Simulation summary

- Sr3Rh2Cu [R-3c], neutral copper monovacancy, cell size N_atoms = 24: r²SCAN largest atomic shift in the host crystal 0.053 Å
- Hf2RuSi2 [P4/mbm], neutral Si interstitial, 30-atom cell: r²SCAN largest atomic shift in the host crystal 0.209 Å